Computed values

Q: What does r2SCAN+D4 give for Cd2SbBr2 in P21?
A: The total magnetization is 0.00 μB per formula unit.

Task: estimate the r2SCAN+rVV10 result for orthorhombic CoRb3Se3 in Cmce.
Answer: total magnetization 0.00 μB per formula unit

Task: estimate the r2SCANh result for trigonal TiZr2Zn3N6 in P31m.
Answer: total magnetization 0.00 μB per formula unit

Q: What does r2SCAN+rVV10 give for tetragonal CdCuLiSiSe4 in I-4?
A: The total magnetization is 0.00 μB per formula unit.

Task: estimate the r²SCAN result for tetragonal Pt5Pd in P4/mmm (remark: the magnetic order is undecided).
Answer: total magnetization 1.39 μB per formula unit

Q: What does r2SCAN+rVV10 give for tetragonal PtK2Cl4 in P4/mmm?
A: The total magnetization is 0.00 μB per formula unit.

Task: estimate the r²SCAN result for rhombohedral Re4Ta3Ti in R-3m.
Answer: total magnetization 0.00 μB per formula unit

Q: What does GGA-PBE give for hexagonal Ru5Lu in P6/mmm (remark: doubtful; another spin order may be lower)?
A: The total magnetization is 1.66 μB per formula unit.

Q: What does DFT-LDA give for tetragonal NbSc4Ge3 in I4/mcm?
A: The total magnetization is 0.00 μB per formula unit.

Task: estimate the GGA-PBEsol result for orthorhombic Ru2ScKO6 in Amm2 (remark: another spin order may be lower).
Answer: total magnetization 1.49 μB per formula unit

Q: What does r²SCAN give for Zr5NbC5 in C2/m?
A: The total magnetization is 0.00 μB per formula unit.

Task: estimate the r²SCAN result for orthorhombic RuY2B6 in Pbam.
Answer: total magnetization 0.00 μB per formula unit